r2SCAN meta-GGA gives Rb2SnF2Cl4 (C2/m) a cell volume V (18 atoms) of 482.0 Å³.